First-principles data

Ag$_{3}$Au$_{2}$In in C2/c, No. 15
functional: r²SCAN
Ag 4d contribution to N(E$_{F}$) in states per eV per Ag atom: 0.043
Au 5d contribution to N(E$_{F}$) in states per eV per Au atom: 0.091
In 5s contribution to N(E$_{F}$) in states per eV per In atom: 0.12
In 5p contribution to N(E$_{F}$) in states per eV per In atom: 0.58

Cu$_{2}$GaInO$_{4}$ in P2/m, No. 10
functional: PBEsol
theoretical E$_{g}$: 0.5 eV

Bi$_{2}$OS$_{2}$ in P4/nmm, No. 129, point defect O$_{\mathrm{i}}$, in the growth limit that most favours this defect
functional: r2SCAN+rVV10 with HSE06 band edges
formation energy at the VBM for charge state +2: 1.64 eV
formation energy at the VBM for charge state +1: 1.61 eV
formation energy at the VBM for charge state 0: 1.56 eV

a-TiO (atomic ratio Ti:O = 33.3:66.7), point defect Ti$_{\mathrm{i}}$, avg. over sites
functional: HSE06
remark: this method missed its lab check; a learned potential made the glass
vertical trap level above the valence band edge for q = +3 → +4: 1.89 eV
vertical transition level (+3 → +4), depth below the conduction band minimum: 2.35 eV

InIr$_{2}$Ti in P4/mmm, No. 123
functional: PET-OMat-S (machine-learned potential)
remark: without LO-TO splitting
ω$_{max}$(Γ): 215 cm-1

GaGeLi in P6$_{3}$mc, No. 186
functional: r²SCAN
E$_{f}$: -0.3 eV atom⁻¹

CuInMg$_{2}$ in P6$_{3}$/mmc, No. 194
functional: r²SCAN
Re ε$_{r}$ at 633 nm wavelength: -8.3
imaginary part of the dielectric function at 633 nm: 44

NiS2 in Pnnm
functional: r2SCAN+rVV10
density of states within about 0.2 eV of the Fermi energy: 0.753 states/eV per atom

AlF$_{6}$Fe in R-3, No. 148
functional: HSE06
a: 5.160 Å
unit-cell parameter c: 12.93 Å

sulvanite-type copper vanadium selenide, p-type transport
functional: r2SCAN+SOC
remark: The undoped crystal's own electrons and holes change the coefficient by 10 μV/K or more up to 10¹⁸ per cm³ at 900 K, and the second set's often at heavier doping and lower temperature too. Those values hang on the gap, and on giving electrons and holes the same relaxation time. r2SCAN usually makes a gap too narrow. HSE06 gives these bands a gap of 1.69 eV
peak relaxation-time-normalized power factor at room temperature: 14 ×10¹⁰ W/(m K² s)
peak relaxation-time-normalized power factor at 600 K: 38 ×10¹⁰ W/(m K² s)
peak relaxation-time-normalized power factor at 900 K: 54 ×10¹⁰ W/(m K² s)

C$_{2}$H$_{8}$I$_{3}$N in Pccn, No. 56
functional: r2SCAN+rVV10
energy above the convex hull: 56 meV atom⁻¹
cohesive energy: 3.35 eV atom⁻¹
density ρ: 3.21 g/cm³
E$_{form}$ (SOC): -0.254 eV atom⁻¹

(10-12) BaCu$_{2}$GeS$_{4}$ surface in P3$_{1}$21, No. 152, top layer CuS$_{2}$, then Ge
functional: r²SCAN
E$_{surf}$: 0.5 J/m²